Formula, Space group, Theory, Result
"Fm-3m Al(111) on P4/mbm Nb3Si2(100), fit 4", -, r²SCAN+rVV10, work of separation (WoS) 3.23 J/m^2; minimum interfacial distance 2.46 Å; work function difference (film minus the substrate) 0.734 eV
K2NiF4-type Rb2MgF4, I4/mmm, HSE06+BSE, exciton binding energy (lowest direct state) 1.517 eV; lowest bright exciton energy 7.279 eV; n(589 nm) with excitonic effects 1.510